DFT results

intermetallic TiNi2Al5 in P2/m
functional: rMS-RPBEl
energy of formation: -0.26 eV/atom

FeZrTaO6 (iron zirconium tantalum oxide) in P4_2nm
functional: r2SCAN+U
shear modulus: 100 GPa
Young's modulus: 261 GPa
Poisson ratio: 0.30
density: 6.67 g/cm³
hydrostatic bulk modulus: 213 GPa
universal anisotropy index: 1.3

intermetallic Mn2FeNi9 in P-3m1
functional: PBEsol+DMFT
largest lasting moment of a d shell in the paramagnet: 3.478 μB
largest instantaneous moment of a d shell: 3.646 μB

intermetallic Pd5Pt5Al2 in C2/m
functional: r²SCAN
remark: metallic, and in good metals electrons carry most of the heat
bulk over shear modulus: 3.29
longitudinal sound speed: 4.52 km/s
transverse sound speed: 2.10 km/s
mean sound speed: 2.37 km/s
Debye temperature: 287 K
minimum lattice thermal conductivity: 0.81 W/(m K)

Sr3AgZn3 in C2/m
functional: r²SCAN
electrons per atom (filled shells, Ag 4d): 9.9
band centre from the Fermi level (filled shells, Ag 4d): -5.05 eV
electrons per atom (filled shells, Zn 3d): 10
band centre from the Fermi level (filled shells, Zn 3d): -7.38 eV

USi3 in Pm-3m, +0.5% biaxial strain in the (001) plane
functional: PET-OMat-S (machine-learned potential)
energy relative to the unstrained cell: 0.572 meV/atom
mean in-plane stress, positive in tension: 1.078 GPa

P63/mmc Sm(0001) on R3m BaTiO3(11-20)
functional: r2SCAN+rVV10
remark: this method failed a lab check: work of separation
work of separation: 2.55 J/m²

GdGa18B5N24 in P1
functional: HSE
computed band gap: 3.33 eV

AsBeGeP in Cc
functional: GW (G0W0@r2SCAN)
computed band gap: 1.59 eV

AlSiTe in R-3m, Si 2p photoelectron line, reference: silicon, in space group 227
functional: r²SCAN
binding energy from the valence band top: 98.96 eV
binding energy shift: 0.17 eV
initial state part of the shift: 0.17 eV
screening part of the shift: 0.00 eV

InHf3F15 (indium hafnium fluoride) in R-3c, 300 K
functional: r²SCAN
lattice thermal conductivity (a): 2.6 W/(m K)
lattice thermal conductivity (b): 2.6 W/(m K)
lattice thermal conductivity (c): 3.5 W/(m K)

Rb3NaAu2Sb2 (rubidium sodium gold antimonide) in Pm, in the unit cell of K3NaAu2Sb2
functional: GGA-PBEsol
mean distance to the nearest neighbour: 3.035 Å
mean distance from the Rb site to its first shell of neighbours: 3.760 Å

Rb2Li14Hf3O14 (rubidium lithium hafnium oxide) in Immm
functional: r²SCAN
nearest neighbours (Li–O): 1.89 Å
nearest neighbours (Hf–O): 2.03 Å
nearest neighbours (Rb–O): 3.03 Å

intermetallic SrIrAl9 in P6_3/mmc
functional: r²SCAN
shear modulus: 34.3 GPa
Young's modulus: 90.1 GPa
Poisson ratio: 0.32
density: 4.25 g/cm³
hydrostatic bulk modulus: 77.9 GPa
universal anisotropy index: 1.5

Nb4Rh5Zn in P4/mmm
functional: r²SCAN
interband ε2 (3 eV): 18
interband ε2 (5 eV): 14

intermetallic RhPd2Pt9 in P4/mmm
functional: r²SCAN
net moment: 0.00 μB/atom

Sn5S2Se3 in Immm
functional: LDA
computed band gap: 0.00 eV

Sc3Zr3MnAs2 in P-62m
functional: r²SCAN
states at the Fermi level: 0.62 per eV per atom

Ti4Ni2O in Fd-3m
functional: r²SCAN
energy of formation: -1.15 eV/atom

BaLa3S4 (barium lanthanum sulfide) in P6_3/mmc
functional: r2SCAN+rVV10
electrons per atom (filled shells, Ba 5p): 6.0
band centre from the Fermi level (filled shells, Ba 5p): -14.31 eV
electrons per atom (filled shells, La 5d): 2.1
electrons per atom (filled shells, La 4f): 0.2
band centre from the Fermi level (filled shells, La 4f): -2.61 eV
electrons per atom (filled shells, S 3p): 4.7

Na2TlBiI4Br2 in P1
functional: PET-OMat-S (machine-learned potential)
transverse speed of sound in a polycrystal: 0.945 km/s
elastic Debye temperature: 91.49 K

Sc2PBi in R-3m
functional: r2SCAN+SOC
volume: 22.5 Å³/atom

Fm-3m Yb(100) on Pnma Ir3Si4(100)
functional: r2SCAN+rVV10
work of separation: 2.81 J/m²
shortest distance across: 2.83 Å
contact potential: -2.05 eV

B1 neodymium phosphide(110), top layer NdP, then NdP
functional: r²SCAN
work function: 3.61 eV